Simulation summary

[LDA] tetragonal TaIrRhZn in I-4m2, tetragonal, uniaxial strain ∥ [001]: +0.75%: electronic density of states near the Fermi level (within about 0.2 eV) = 0.308 states/eV per atom, Fermi velocity averaged over the Fermi surface = 7.065 10⁵ m/s, E(ε) − E(0) = 0.513 meV per atom, applied uniaxial stress (σ > 0 for tension) = 1.296 GPa
[r2SCAN] cubic Sr6Mg2N in Fm-3m, cubic: number of electrons per f.u. not assigned to any atom = 0.45